DFT results

Q: What does r2SCAN give for Zn$_{2}$NaRb$_{3}$H$_{8}$ [P$\bar{3}$m1]?
A: The per-atom electron population of the occupied Rb(4p) states is 6.0, the VBM-referenced center of mass of the occupied Rb 4p partial DOS is -9.97 eV, the per-atom electron population of the occupied Zn(3d) states is 10, the VBM-referenced center of mass of the occupied Zn 3d partial DOS is -4.96 eV, the per-atom electron population of the occupied H(1s) states is 1.6 and the VBM-referenced center of mass of the occupied H 1s partial DOS is -1.42 eV.

Q: What does HSE06 with spin–orbit coupling give for electrons in Sr2ZnMoO6 [I4/m]?
A: The (PF/τ)_max (300 K) is 16 ×10¹⁰ W/(m K² s), the (PF/τ)_max (600 K) is 35 ×10¹⁰ W/(m K² s) and the (PF/τ)_max (900 K) is 42 ×10¹⁰ W/(m K² s).

Q: What does r2SCAN+rVV10 give for EuRbSiS$_{4}$ [P2$_{1}$2$_{1}$2$_{1}$]?
A: The D(E$_{F}$) is 0.20 per eV per atom.

Task: estimate the r2SCAN result for a random alloy of BaZr0.095Ti0.905O3 [Pm-3m] (remark: The cell didn't keep the structure that is given, since the atoms of one kind of site moved 0.13 Å together, so its values are those of a distorted form).
Answer: ΔH$_{f}$ -3.42 eV per atom

Task: estimate the r2SCAN result for In$_{3}$Rh$_{3}$Ge$_{4}$ [Im$\bar{3}$m] (spin-orbit: if heavy).
Answer: r2SCAN electron-phonon resistivity at 300 K in the lowest-resistivity direction, including any SOC correction 33.91 uOhm cm, maximum-to-minimum directional resistivity ratio from r2SCAN with any spin-orbit coupling correction 1.00, ρ$_{ph}$(77 K) from Ziman's formula (r2SCAN, with any SOC correction) 5.87 uOhm cm, relative increase in electron-phonon resistivity with temperature at 300 K in r²SCAN (spin-orbit correction included, if any) 0.355 % per K, electron Drude lifetime τ$_{D}$ at T = 300 K from r2SCAN, with spin–orbit correction if any 13.0 fs and plasma energy ħω_p (r2SCAN) 3.33 eV

Q: What does r2SCAN give for the Al$_{6}$AuCuLa$_{2}$ (100) surface [P4mm] (LaAuAl$_{3}$-terminated, with LaCuAl$_{3}$ beneath)?
A: The electron work function is 4.01 eV.

Task: estimate the PBEsol result for TiW [I41/amd].
Answer: average volume per atom 15.7 Å^3/atom

Task: estimate the r2SCAN result for HoAgZrS4 [Imma].
Answer: conduction-band density-of-states effective mass 0.42 mₑ, conduction band effective density of states N$_{c}$ at 300 K 6.9e+18 per cm³, gap to the next-higher conduction band 0.24 eV, hole effective mass 0.57 mₑ, effective hole mass for density of states calculations 0.74 mₑ and valence-band effective DOS at 300 K 1.6e+19 per cm³

Q: What does HSE06 give for Mg vacancy in Mg2In2Se5 [P-3m1] (remark: further charges may be stable)?
A: The (4+/3+) CTL above the VBM is 0.13 eV, the (4+/3+) CTL below the CBM is 1.32 eV, the (3+/2+) CTL above the VBM is 0.36 eV, the (3+/2+) CTL below the CBM is 1.09 eV, the (2+/0) CTL above the VBM is 0.52 eV and the (2+/0) CTL below the CBM is 0.93 eV.

Task: estimate the HSE06 result for GeIrSe [P21/c].
Answer: theoretical bandgap energy 1.45 eV

Q: What does r2SCAN+rVV10 give for Fm$\bar{3}$m NiSi$_{2}$(111)/Fd$\bar{3}$m LaNi$_{2}$(111)?
A: The shortest interfacial contact distance is 2.23 angstrom.

Task: estimate the r2SCAN result for Pd$_{3}$Ni$_{5}$ [P4/mmm].
Answer: perceptual lightness L* 86, a* value 1, CIELAB yellow-blue coordinate b* 2 and CIELAB chroma C* 2

Task: estimate the r2SCAN result for Ir$_{2}$RhYB [P4/mmm].
Answer: electric field gradient V$_{zz}$ at Y -2.06 ×10²¹ V/m², EFG asymmetry parameter η at the Y site 0.00, EFG asymmetry parameter η at the Rh site 0.00, electric field gradient V$_{zz}$ at B 0.38 ×10²¹ V/m² and EFG asymmetry parameter η at the B site 0.00

Q: What does r2SCAN give for Zn$_{6}$AuCa$_{2}$ [P$\bar{3}$m1] (remark: elastically unstable)?
A: The elastic modulus c$_{11}$ is 94.0 GPa, the elastic modulus c$_{12}$ is 46.0 GPa, the elastic modulus c$_{13}$ is 60.6 GPa, the elastic modulus c$_{33}$ is 94.9 GPa, the elastic modulus c$_{44}$ is 25.1 GPa and the elastic modulus c$_{14}$ is 27.1 GPa.

Task: estimate the SevenNet-l3i5 (machine-learned potential) result for TiTa$_{4}$N$_{5}$ [P$\bar{6}$m2].
Answer: minimum optical phonon frequency ω$_{min}$ at the Γ point (imaginary modes negative) 67.21 cm-1

Task: estimate the rMGGAC result for Al3P2As [Imm2].
Answer: harmonic mean of the directional hole effective masses 0.411 mₑ